Computed values

URuGa (space group P-62m), +2.25% uniaxial strain along [0001]
functional: AM05
net spin moment: 0.47 Bohr magnetons per atom

tetragonal RhOs4NbSc4 (space group #83)
functional: r2SCAN
net spin moment: 0.00 Bohr magnetons per atom

triclinic IrRbF6 (space group #2)
functional: r2SCAN
net spin moment: 0.00 Bohr magnetons per atom

orthorhombic AgNi (space group #51)
functional: rSCAN
net spin moment: 0.25 Bohr magnetons per atom

rhombohedral TiSi2N4 (space group #166)
functional: r2SCAN
net spin moment: 0.00 Bohr magnetons per atom

monoclinic Ga2Mg3Se6 (space group #5)
functional: r2SCAN
net spin moment: 0.00 Bohr magnetons per atom

orthorhombic TiCs3F8 (space group #63)
functional: r2SCAN
net spin moment: 0.08 Bohr magnetons per atom

rhombohedral CrGe5Te6Se (space group #160)
functional: r2SCAN
remark: the magnetic order is undecided
net spin moment: 0.00 Bohr magnetons per atom